Calculated properties

compound; symmetry; case; theory; result
monoclinic gold(III) chloride (AuCl3); P21/c, no. 14; external pressure of 2 GPa; HSE06+D3; computed band gap 2.41 eV
hexagonal Hf6PtBi2; P-62m, no. 189; -; r²SCAN; resistivity times mean free path along worst axis 90.1 ×10⁻¹⁶ Ω m²
LuBiO2; R-3m; at 300 K; r²SCAN; "cubic forces at classical thermal displacements percent of harmonic 19; four phonon percent of heat carrying phonons scattering 12; tunnelling percent of conductivity 2"
Sc3SbO7; C2221; (001) surface, ending in Sc2O3 over 2 O, from the bulk band edges; HSE; surface ionization energy 5.95 eV